DFT results

r2SCAN+D4 predicts that tellurium(II) chloride (TeCl₂) (P2₁/m) (remark: without LO-TO splitting) has an ω_max(Γ) of 335 cm-1. EAM (force field) predicts that hcp elemental ruthenium (P6₃/mmc) (under 9 GPa pressure) has a lowest optical phonon frequency at Γ (imaginary shown as negative) of 145.6 cm-1. PBEsol+D3(BJ) gives brucite MgH₂O₂ a directionally averaged hole effective mass (harmonic mean) of 1.261 m0. GGA-PBEsol predicts that B1 scandium monoantimonide (+0.5% (110) biaxial strain) (remark: without LO-TO splitting) has an ω_max(Γ) of 222 cm-1.